Within vdW-DF-cx, CaMg$_3$Se$_4$ (calcium magnesium selenide) (Cm, #8) is found to have a cell volume of 461.0 Å³ and a number of atoms in the cell of 16.
CHf$_4$N (Cmmm, #65) was studied in r2SCAN, where its cell volume (Z = 2) equals 189.7 Å³ and its volume per atom equals 15.81 Å³.
Within PBE, BaCaZr$_2$O$_6$ (barium calcium zirconium oxide) (P4/mmm, #123) is found to have a cell volume of 146.0 Å³, a number of formula units Z of 1 and a volume per atom of 14.60 Å³.
the Au-Ag compound AuAg (P$\bar{3}$m1, #164) was studied in r2SCAN, where its cell volume (Z = 2) equals 69.79 Å³.
Ta$_3$Nb$_5$N$_8$ (tantalum niobium nitride) (P3m1, #156) was studied in PBEsol, where its cell volume equals 170.4 Å³, its number of formula units Z equals 1 and its volume per atom equals 10.65 Å³.
Within PBE+D3(BJ), TaMo3S8 (P-6m2) is found to have a cell volume of 212.0 Å³ and a number of atoms in the cell of 12.
Within HSE06, Sr$_2$ScAuO$_6$ (strontium scandium gold oxide) (Fm$\bar{3}$m, #225) is found to have a cell volume (Z = 4) of 516.2 Å³ and a volume per atom of 12.90 Å³.
Within r2SCAN, the Sr-Mg-Al compound SrMg$_3$Al (P2$_1$/m, #11) is found to have a cell volume (10 atoms) of 273.1 Å³ and a volume per atom of 27.31 Å³.
Zr$_2$NbB$_6$ (zirconium niobium boride) (P6/mmm, #191) was studied in MS1, where its cell volume equals 88.77 Å³ and its number of formula units Z equals 1.
Y$_6$MoSb$_2$ (yttrium molybdenum antimonide) (P$\bar{6}$2m, #189) was studied in PET-MAD-S 1.6 (machine-learned potential), where its cell volume (9 atoms) equals 252.5 Å³ and its volume per atom equals 28.05 Å³.
Within PET-OMat-S (machine-learned potential), RbCo$_3$O$_6$ (rubidium cobalt oxide) (C2/m, #12) is found to have a cell volume (20 atoms) of 288.1 Å³ and a volume per atom of 14.41 Å³.
Within SevenNet-0 (machine-learned potential), HfZr2TiO8 (I-4) is found to have a cell volume of 271.4 Å³, a number of formula units Z of 2 and a volume per atom of 11.31 Å³.
ZrS (P63/mmc) was studied in SevenNet-l3i5 (machine-learned potential), where its cell volume (Z = 2) equals 71.54 Å³ and its volume per atom equals 17.89 Å³.
germanium carbide (Imm2, #44) was studied in r2SCAN, where its cell volume (Z = 6) equals 145.9 Å³ and its volume per atom equals 12.16 Å³.
Within r2SCAN+U+rVV10, monoclinic wolframite-type cupric tungstate is found to have a cell volume of 129.2 Å³ and a number of atoms in the cell of 12.
sodium indate (R$\bar{3}$m, #166) was studied in WC, where its cell volume (hexagonal axes, Z = 3) equals 183.0 Å³.
Within PBEsol, Ag$_4$Si (silver silicide) (Im$\bar{3}$m, #229) is found to have a cell volume of 192.9 Å³ and a number of formula units Z of 2.
palladium monoselenide (P4$_2$/m, #84) was studied in r2SCANh, where its cell volume equals 318.1 Å³ and its number of formula units Z equals 8.
Within r2SCAN, CoFeGe2Mg2 (Ibam, #72) is found to have a cell volume of 383.3 Å³, a number of atoms in the cell of 24 and a volume per atom of 15.97 Å³.
LaAg$_2$GaS$_4$ (lanthanum silver gallium sulfide) (I222, #23) was studied in r2SCAN, where its cell volume (16 atoms) equals 346.4 Å³ and its volume per atom equals 21.65 Å³.
Rb2Hg2IrO6 (P-1) was studied in r2SCAN, where its cell volume (Z = 1) equals 197.4 Å³ and its volume per atom equals 17.95 Å³.
orthorhombic diruthenium trisilicide was studied in r2SCAN, where its cell volume (40 atoms) equals 548.8 Å³.
Cs$_2$IN$_3$ (P4/mbm, #127) was studied in PBEsol, where its cell volume equals 349.8 Å³, its number of atoms in the cell equals 12 and its volume per atom equals 29.15 Å³.
Within r2SCAN, K2CuBi (Cmcm) is found to have a cell volume (Z = 4) of 545.2 Å³.